Simulation summary

half-Heusler LiAlSi by GGA-PBE => cell volume V (12 atoms) 209.2 Å³
silicon tetrafluoride (SiF₄) (Pbcn) by r²SCAN => volume of the unit cell (Z = 4) 284.6 Å³
In-Sn compound In₅Sn₂ (C2/m) by GGA-PBEsol => conventional cell volume 358.5 Å³, number of atoms in the cell 14
Nb2MoGe6 (C222) by r²SCAN => unit cell volume (18 atoms) 284.2 Å³
K₂TeO₂F₄ (I4/m) by SevenNet-l3i5 (machine-learned potential) => volume of the unit cell (18 atoms) 333.4 Å³
CdZn3O4 (R-3m) by GGA-PBEsol => cell volume V (hexagonal axes) 252.7 Å³, number of formula units Z 3
hafnium cobalt silicide Hf₂Co₃Si₄ (P3̄m1) by N12 => cell volume 131.3 Å³, number of atoms in the cell 9
Ca2SbPO6 (Fm-3m) by MACE-MPA-0 (machine-learned potential) => cell volume V 494.9 Å³, number of atoms in the cell 40
FeSi2 (P4/mmm) by WC => volume of the unit cell (Z = 1) 37.10 Å³
cesium barium lead bromide Cs₂BaPbBr₆ (P4/mmm) by MACE-MPA-0+D3(BJ) (machine-learned potential) => unit cell volume (Z = 1) 455.4 Å³
titanium orthosilicate (TiSiO₄) (I4̄m2) by MACE-MPA-0 (machine-learned potential) => volume of the unit cell 124.0 Å³, number of atoms in the cell 12, volume per atom 10.33 Å³
Y-Rh-Al compound Y₂RhAl (P2₁/m) by r²SCAN => unit cell volume 187.2 Å³, number of atoms in the cell 8
Cd₄BiTeSBr (I4̄m2) by rVV10 => unit cell volume (Z = 2) 437.3 Å³
BSb (F-43m) by MACE-MPA-0+D3(BJ) (machine-learned potential) => unit cell volume (8 atoms) 146.1 Å³
TiTaRuAl (P4mm) by GGA-PBE => unit-cell volume (4 atoms) 64.67 Å³, volume per atom 16.17 Å³
Sn₂SeTe (R3̄m) by SevenNet-l3i5 (machine-learned potential) => unit-cell volume (hexagonal axes) 724.5 Å³, number of formula units Z 6